* orthorhombic Mo<sub>3</sub>WRu<sub>10</sub>Cu<sub>2</sub> [Imm2]: HSE06 unit cell volume 433.8 Å³, number of formula units Z 2
* triclinic Na<sub>2</sub>Mn(SO<sub>4</sub>)F<sub>2</sub> [P-1]: r²SCAN unit cell volume 258.0 Å³, number of atoms in the cell 20
* monoclinic BaScCuSe<sub>3</sub> [P2<sub>1</sub>/m]: HSE06 unit cell volume (12 atoms) 301.7 Å³
* rhombohedral MgHfN<sub>2</sub> [R-3m]: PET-OMAD-S+D3(BJ) (machine-learned potential) unit cell volume (hexagonal axes, 12 atoms) 129.6 Å³, volume per atom 10.80 Å³